First-principles data

MgZr3Co4 intermetallic (R-3m) was studied in r²SCAN, where its (ρλ)_max (worst transport axis) equals 17.4 ×10⁻¹⁶ Ω m² and its spin polarisation of the current equals 52 %.
Mn4AuGeN2 (P-6m2) was studied in r²SCAN, where its (ρλ)_max (worst transport axis) equals 63.5 ×10⁻¹⁶ Ω m².
Within r²SCAN, Y3Ir2Pd (Cmmm) is found to have a (ρλ)_max (worst transport axis) of 23.3 ×10⁻¹⁶ Ω m².
ZrTiNb (Pm) was studied in r²SCAN, where its (ρλ)_max (worst transport axis) equals 27.9 ×10⁻¹⁶ Ω m².
Within r²SCAN, Zr2Pd9Ag intermetallic (P4/mmm) is found to have a (ρλ)_max (worst transport axis) of 66.9 ×10⁻¹⁶ Ω m².
Within r²SCAN, Rh2PtCu intermetallic (I-4m2) is found to have a (ρλ)_max (worst transport axis) of 15.3 ×10⁻¹⁶ Ω m².
Within r²SCAN, Mn5Si3-type Zr5Si3 (P63/mcm) is found to have a (ρλ)_max (worst transport axis) of 32.5 ×10⁻¹⁶ Ω m².
Within r²SCAN, CaLaRh2In4 (Amm2) is found to have a (ρλ)_max (worst transport axis) of 24.6 ×10⁻¹⁶ Ω m².
Within r²SCAN, Ca2Pd3In intermetallic (R-3m) is found to have a (ρλ)_max (worst transport axis) of 19.2 ×10⁻¹⁶ Ω m².
Within r2SCAN+U, indium plutonium fluoride (InPu2F8) (Cm) is found to have a (ρλ)_max (worst transport axis) of 394 ×10⁻¹⁶ Ω m² and a spin polarisation of the current of 100 %.
Within r²SCAN, LaPt4P6 (C2/c) is found to have a (ρλ)_max (worst transport axis) of 47.1 ×10⁻¹⁶ Ω m².
Within r²SCAN, Ti3V4Mo2 intermetallic (C2/m) is found to have a (ρλ)_max (worst transport axis) of 21.0 ×10⁻¹⁶ Ω m².
lithium rhodium oxide (Li8Rh4O11) (P1) was studied in r²SCAN, where its (ρλ)_max (worst transport axis) equals 280 ×10⁻¹⁶ Ω m² and its spin polarisation of the current equals -100 %.
Within r²SCAN, manganese palladium antimonide (Mn2Pd8Sb) (C2/m) is found to have a (ρλ)_max (worst transport axis) of 32.5 ×10⁻¹⁶ Ω m².
ScZrFeSi2 (C2/m) was studied in r²SCAN, where its (ρλ)_max (worst transport axis) equals 48.2 ×10⁻¹⁶ Ω m².
Mg2Pd6Cu (P42/mnm) was studied in r²SCAN, where its (ρλ)_max (worst transport axis) equals 43.1 ×10⁻¹⁶ Ω m².
vanadium rhodium carbide (V2RhC) (R-3m) was studied in r²SCAN, where its (ρλ)_max (worst transport axis) equals 21.0 ×10⁻¹⁶ Ω m².
La4SbTeSe2 (Imma) was studied in r2SCAN+rVV10, where its (ρλ)_max (worst transport axis) equals 31.7 ×10⁻¹⁶ Ω m².
Within r²SCAN, strontium copper silicide (SrCu9Si2) (I41/amd) is found to have a (ρλ)_max (worst transport axis) of 16.0 ×10⁻¹⁶ Ω m².
Fe2MnGa intermetallic (I4/mmm) was studied in r²SCAN, where its (ρλ)_max (worst transport axis) equals 9.62 ×10⁻¹⁶ Ω m² and its spin polarisation of the current equals 71 %.
Within r²SCAN, lanthanum scandium iridium germanide (La2ScIr4Ge3) (P-4m2) is found to have a (ρλ)_max (worst transport axis) of 25.7 ×10⁻¹⁶ Ω m².
Within r²SCAN, TbAl3 intermetallic (R-3m) is found to have a (ρλ)_max (worst transport axis) of 19.4 ×10⁻¹⁶ Ω m².
La2InSn intermetallic (Amm2) was studied in r²SCAN, where its (ρλ)_max (worst transport axis) equals 60.3 ×10⁻¹⁶ Ω m² and its spin polarisation of the current equals 65 %.
calcium magnesium silicide (CaMgSi2) (Pnma) was studied in r²SCAN, where its (ρλ)_max (worst transport axis) equals 58.0 ×10⁻¹⁶ Ω m².